1. GaAl2In3Sb6 (P31m), (0001) in-plane biaxial strain of +0.75%: r2SCAN lowest Γ-point phonon frequency excluding acoustic modes (imaginary reported as negative) 38.72 1/cm